crystal, method, m_h (∥ ab) [mₑ], hole effective mass along the c axis [mₑ]
cristobalite-type BAsO4, r2SCAN meta-GGA, 3.5, 2.5